{"compound": "Pb₅Sn₅Se₉S", "space_group": "Pmc2₁", "method": "vdW-DF3-opt2", "sliding energy barrier [meV/Å²]": 3.75}